{"compound": "monoclinic SrCa4CdSe6", "space_group": "C2/m", "system": "-3.6% biaxial strain in the (010) plane, other dimensions held", "method": "r2SCAN0", "calculated band-gap energy [eV]": 3.92}